Task: estimate the r²SCAN+SOC result for holes in LiBeSb (P63mc) (remark: The undoped crystal's own electrons and holes change the coefficient by 10 μV/K or more up to 10¹⁸ per cm³ at 900 K, and the second set's often at heavier doping and lower temperature too. Those values hang on the gap, and on giving electrons and holes the same relaxation time. r2SCAN usually makes a gap too narrow. HSE06 gives these bands a gap of 1.12 eV).
Answer: largest ratio of power factor to scattering time at 300 K with a thermopower of at least 100 μV/K in magnitude 3.8 ×10¹⁰ W/(m K² s)

Q: What does r²SCAN+SOC give for electrons in Na2PdH4 (I4/mmm)?
A: The maximum PF/τ at 300 K is 7.1 ×10¹⁰ W/(m K² s), the maximum PF/τ at 600 K is 23 ×10¹⁰ W/(m K² s) and the maximum PF/τ at 900 K is 44 ×10¹⁰ W/(m K² s).

Task: estimate the r²SCAN+SOC result for conduction-band electrons in Ca₂NBr (R3̄m).
Answer: maximum PF/τ at 300 K 12 ×10¹⁰ W/(m K² s), maximum PF/τ at 600 K 32 ×10¹⁰ W/(m K² s) and maximum PF/τ at 900 K 55 ×10¹⁰ W/(m K² s)

Task: estimate the HSE06+SOC result for electrons in Sr2AgO2F (R-3m).
Answer: maximum PF/τ at 300 K 3.8 ×10¹⁰ W/(m K² s) and maximum PF/τ at 900 K 26 ×10¹⁰ W/(m K² s)

Task: estimate the r²SCAN+SOC result for hole-type charge carriers in ordered Hg₀.₄Cd₀.₄Zn₀.₂Se (I4̄m2) (remark: The undoped crystal's own electrons and holes change the coefficient by 10 μV/K or more up to 10¹⁹ per cm³ at 600 K and up to 10²⁰ at 900 K, and the second set's often at heavier doping and lower temperature too. Those values, of which some even have their sign reversed, hang on the gap, and on giving electrons and holes the same relaxation time. r2SCAN usually makes a gap too narrow. HSE06 gives these bands a gap of 0.68 eV).
Answer: maximum PF/τ at 300 K 5.4 ×10¹⁰ W/(m K² s), maximum PF/τ at 600 K 16 ×10¹⁰ W/(m K² s) and maximum PF/τ at 900 K 31 ×10¹⁰ W/(m K² s)

Task: estimate the r²SCAN+SOC result for conduction-band electrons in BaSi₇P₁₀ (P1) (remark: The undoped crystal's own electrons and holes change the coefficient by 10 μV/K or more up to 10¹⁸ per cm³ at 900 K, and the second set's often at heavier doping and lower temperature too. Those values hang on the gap, and on giving electrons and holes the same relaxation time. r2SCAN usually makes a gap too narrow. HSE06 gives these bands a gap of 1.38 eV).
Answer: maximum PF/τ at 300 K 9.4 ×10¹⁰ W/(m K² s), maximum PF/τ at 600 K 28 ×10¹⁰ W/(m K² s) and maximum PF/τ at 900 K 48 ×10¹⁰ W/(m K² s)

Q: What does r²SCAN+SOC give for conduction-band electrons in ScNH₃Br₃ (P1̄) (remark: The electrons are so heavy that they may hop rather than move in bands, which the calculation assumes)?
A: The maximum PF/τ at 300 K is 4.6 ×10¹⁰ W/(m K² s).

Q: What does HSE06+SOC give for hole-type charge carriers in STAS (TaAl₃Sr₃Si₂O₁₄)?
A: The maximum PF/τ at 300 K is 16 ×10¹⁰ W/(m K² s), the maximum PF/τ at 600 K is 14 ×10¹⁰ W/(m K² s) and the maximum PF/τ at 900 K is 15 ×10¹⁰ W/(m K² s).

Task: estimate the r²SCAN+SOC result for holes in dolomite-type SrSn(BO3)2 (R-3).
Answer: maximum PF/τ at 300 K 19 ×10¹⁰ W/(m K² s), maximum PF/τ at 600 K 27 ×10¹⁰ W/(m K² s) and maximum PF/τ at 900 K 31 ×10¹⁰ W/(m K² s)

Task: estimate the HSE06+SOC result for holes in NaCaAlF6 (P321) (remark: The holes are so heavy that they may hop rather than move in bands, which the calculation assumes).
Answer: maximum PF/τ at 300 K 2.3 ×10¹⁰ W/(m K² s), maximum PF/τ at 600 K 2.5 ×10¹⁰ W/(m K² s) and maximum PF/τ at 900 K 2.7 ×10¹⁰ W/(m K² s)

Q: What does r²SCAN+SOC give for hole-type charge carriers in Ga₃BN₄ (Cm)?
A: The largest ratio of power factor to scattering time at 300 K with a thermopower of at least 100 μV/K in magnitude is 5.2 ×10¹⁰ W/(m K² s).

Q: What does r²SCAN+SOC give for holes in HfNiSi (Pnma) (remark: The undoped crystal's own electrons and holes change the coefficient by 10 μV/K or more up to 10²⁰ per cm³ at 300 K, up to 10²¹ at 600 K and up to 10²¹ at 900 K, and the second set's often at heavier doping and lower temperature too. Those values, of which some even have their sign reversed, hang on the overlap, and on giving electrons and holes the same relaxation time. HSE06 gives these bands no gap)?
A: The maximum PF/τ at 300 K is 4.5 ×10¹⁰ W/(m K² s), the maximum PF/τ at 600 K is 4.2 ×10¹⁰ W/(m K² s) and the maximum PF/τ at 900 K is 0.041 ×10¹⁰ W/(m K² s).

Task: estimate the r²SCAN+SOC result for conduction-band electrons in Al₁₀PdBa₃O₂₀ (C2/m) (remark: The electrons are so heavy that they may hop rather than move in bands, which the calculation assumes).
Answer: maximum PF/τ at 300 K 0.57 ×10¹⁰ W/(m K² s), maximum PF/τ at 600 K 0.36 ×10¹⁰ W/(m K² s) and maximum PF/τ at 900 K 0.45 ×10¹⁰ W/(m K² s)

Q: What does r²SCAN+SOC give for hole-type charge carriers in CuCaAs (P6₃/mmc) (remark: The undoped crystal's own electrons and holes change the coefficient by 10 μV/K or more up to 10¹⁹ per cm³ at 300 K, up to 10¹⁹ at 600 K and up to 10²⁰ at 900 K, and the second set's often at heavier doping and lower temperature too. Those values hang on the gap, and on giving electrons and holes the same relaxation time. r2SCAN usually makes a gap too narrow. HSE06 gives these bands a gap of 0.48 eV)?
A: The largest ratio of power factor to scattering time at 300 K with a thermopower of at least 100 μV/K in magnitude is 4.1 ×10¹⁰ W/(m K² s), the largest ratio of power factor to scattering time at 600 K with a thermopower of at least 100 μV/K in magnitude is 12 ×10¹⁰ W/(m K² s) and the largest ratio of power factor to scattering time at 900 K with a thermopower of at least 100 μV/K in magnitude is 21 ×10¹⁰ W/(m K² s).

Task: estimate the HSE06+SOC result for hole-type charge carriers in Ti₂MgO₅ (C2/c).
Answer: maximum PF/τ at 300 K 16 ×10¹⁰ W/(m K² s), maximum PF/τ at 600 K 30 ×10¹⁰ W/(m K² s) and maximum PF/τ at 900 K 31 ×10¹⁰ W/(m K² s)

Q: What does HSE06+SOC give for hole-type charge carriers in Zn₃Se₂S (Cc)?
A: The largest ratio of power factor to scattering time at 300 K with a thermopower of at least 100 μV/K in magnitude is 7.5 ×10¹⁰ W/(m K² s) and the largest ratio of power factor to scattering time at 600 K with a thermopower of at least 100 μV/K in magnitude is 29 ×10¹⁰ W/(m K² s).

Task: estimate the r²SCAN+SOC result for hole-type charge carriers in spinel Al₂CdS₄ (Fd3̄m).
Answer: maximum PF/τ at 300 K 37 ×10¹⁰ W/(m K² s), maximum PF/τ at 600 K 66 ×10¹⁰ W/(m K² s) and maximum PF/τ at 900 K 82 ×10¹⁰ W/(m K² s)

Task: estimate the r²SCAN+SOC result for hole-type charge carriers in LaSeF (P6̄m2).
Answer: maximum PF/τ at 300 K 6.1 ×10¹⁰ W/(m K² s), maximum PF/τ at 600 K 19 ×10¹⁰ W/(m K² s) and maximum PF/τ at 900 K 37 ×10¹⁰ W/(m K² s)

Q: What does HSE06+SOC give for hole-type charge carriers in HgAg₂GeTe₃Se (Cm)?
A: The maximum PF/τ at 300 K is 7.0 ×10¹⁰ W/(m K² s), the maximum PF/τ at 600 K is 23 ×10¹⁰ W/(m K² s) and the maximum PF/τ at 900 K is 40 ×10¹⁰ W/(m K² s).

Task: estimate the HSE06+SOC result for hole-type charge carriers in PdCaP₂O₇ (Imma).
Answer: maximum PF/τ at 300 K 27 ×10¹⁰ W/(m K² s), maximum PF/τ at 600 K 37 ×10¹⁰ W/(m K² s) and maximum PF/τ at 900 K 43 ×10¹⁰ W/(m K² s)

Task: estimate the r²SCAN+SOC result for electrons in Sr4GaTaO8 (Cmmm).
Answer: maximum PF/τ at 300 K 6.8 ×10¹⁰ W/(m K² s), maximum PF/τ at 600 K 19 ×10¹⁰ W/(m K² s) and maximum PF/τ at 900 K 27 ×10¹⁰ W/(m K² s)

Task: estimate the HSE06+SOC result for hole-type charge carriers in ordered Sb₂Te₁.₅Se₁.₅ (Cm).
Answer: maximum PF/τ at 300 K 18 ×10¹⁰ W/(m K² s), maximum PF/τ at 600 K 39 ×10¹⁰ W/(m K² s) and maximum PF/τ at 900 K 54 ×10¹⁰ W/(m K² s)

Q: What does r²SCAN+SOC give for conduction-band electrons in cubic HfSrO₃ (Pm3̄m)?
A: The maximum PF/τ at 300 K is 7.2 ×10¹⁰ W/(m K² s), the maximum PF/τ at 600 K is 27 ×10¹⁰ W/(m K² s) and the maximum PF/τ at 900 K is 55 ×10¹⁰ W/(m K² s).

Task: estimate the HSE06+SOC result for conduction-band electrons in SnGa₂O₄ (Ama2).
Answer: maximum PF/τ at 300 K 17 ×10¹⁰ W/(m K² s), maximum PF/τ at 600 K 38 ×10¹⁰ W/(m K² s) and maximum PF/τ at 900 K 49 ×10¹⁰ W/(m K² s)